Calculations on stannite Ag2CdGeSe4 [I-42m] with r2SCAN+rVV10 yield a unit cell volume of 415.8 Å³ and a number of atoms in the cell of 16.

With DFT-LDA, we obtain for NaPbSb [P4/nmm] a unit cell volume (6 atoms) of 190.6 Å³.

Calculations on MnGeOS [P4/nmm] with r2SCAN meta-GGA yield a unit-cell volume of 131.2 Å³, a number of atoms in the cell of 8 and a volume per atom of 16.40 Å³.

Calculations on Na2S [P63/mmc] with GGA-PBE yield a cell volume V (Z = 2) of 124.7 Å³ and a volume per atom of 20.79 Å³.